Compound; Space group; Method; Result
orthorhombic Ni3Pd; No. 65; EAM (force field); unit cell volume (Z = 2) 99.27 Å³
orthorhombic Pb3ZnSeTe3; No. 38; DFT (r2SCAN); "cell volume V 530.0 Å³; number of atoms in the cell 16; volume per atom 33.13 Å³"
orthorhombic Mo3Rh; No. 71; optB88-vdW; unit cell volume (8 atoms) 124.5 Å³
cubic LuLa3O; No. 221; DFT (PBEsol); "cell volume V 130.2 Å³; number of formula units Z 1; volume per atom 26.05 Å³"
rhombohedral Cu2Sc3AlO8; No. 166; SevenNet-l3i5 (machine-learned potential); unit cell volume (hexagonal axes, 42 atoms) 484.5 Å³
tetragonal CoZn2Si; No. 129; DFT (r2SCAN); "conventional cell volume (Z = 2) 110.6 Å³; volume per atom 13.83 Å³"
Ba4Y2Co6O13; Fmmm; PBE+U; "unit cell volume 1455 Å³; number of formula units Z 4"
orthorhombic Ba2Sr3(BO3)3Cl; No. 20; DFT (r2SCAN); unit cell volume (Z = 4) 1133 Å³
rhombohedral AlSiP; No. 160; PET-OMAD-S (machine-learned potential); volume of the unit cell (hexagonal axes, 18 atoms) 367.3 Å³
orthorhombic PbMo3C2Ge2; No. 35; DFT (r2SCAN); volume of the unit cell (Z = 2) 297.7 Å³
orthorhombic In3AsSe2S; No. 31; HSE06+D3; "unit-cell volume 380.0 Å³; number of formula units Z 2; volume per atom 27.14 Å³"
CaNi4Ge6; I-42m; DFT (r2SCAN); "volume of the conventional unit cell 344.1 Å³; number of atoms in the cell 22"
monoclinic IrTeSe; No. 8; PET-OMat-S (machine-learned potential); "unit-cell volume 401.6 Å³; number of atoms in the cell 18; volume per atom 22.31 Å³"
monoclinic Ba2Ga4TeSe7; No. 6; PET-OMat-S (machine-learned potential); "conventional cell volume 437.2 Å³; number of atoms in the cell 14"
monoclinic La6FeCl11; No. 12; r2SCAN+rVV10; unit cell volume (36 atoms) 987.1 Å³
monoclinic Ti7Rh4Ir2B8; No. 6; DFT (r2SCAN); unit-cell volume (Z = 1) 233.7 Å³
KCaCl3F18; P3; DFT (r2SCAN); "unit cell volume 357.0 Å³; number of formula units Z 1; volume per atom 15.52 Å³"
Cs2Hg6S7; P42nm; optB86b-vdW; "unit cell volume 830.4 Å³; number of atoms in the cell 30"
MoRu3; P63/mmc; DFT (PBE); "conventional cell volume 113.8 Å³; number of formula units Z 2"
hexagonal Sc6NiTe2; No. 189; DFT (PBEsol); volume of the conventional unit cell (9 atoms) 188.4 Å³
monoclinic SrGeSe3; No. 12; PET-MAD-S 1.6 (machine-learned potential); "unit cell volume 564.0 Å³; number of atoms in the cell 20"
tetragonal Na2Au2SeTe; No. 99; DFT (LDA); volume of the unit cell (6 atoms) 131.0 Å³
cubic Au3In; No. 225; TPSS; "volume of the unit cell 295.1 Å³; number of formula units Z 4; volume per atom 18.44 Å³"
orthorhombic Cs3VCl6·4H2O; No. 71; r2SCAN+U; volume of the conventional unit cell (44 atoms) 903.3 Å³